Calculated properties

| Crystal | Space group | Functional | Result |
|---|---|---|---|
| Sc6Pd5Pt | Immm | r²SCAN | 3d-projected local density of states at the Fermi level per eV per scandium atom 0.62; 4d-projected local density of states at the Fermi level per eV per palladium atom 0.19; 5d-projected local density of states at the Fermi level per eV per platinum atom 0.19 |
| TlPbMnBr5 | C2/c | r2SCAN+U+rVV10 shifted to the HSE06 gap | direct absorption edge (α = 1 μm⁻¹) 4.17 eV; calculated absorption onset relative to the band gap 0.16 eV; direct absorption edge (α = 10 μm⁻¹) 4.40 eV; α_direct at λ = 589 nm 0.00 per μm; ideal solar cell efficiency for a 0.5 μm thick absorber with direct absorption only 0.0 % |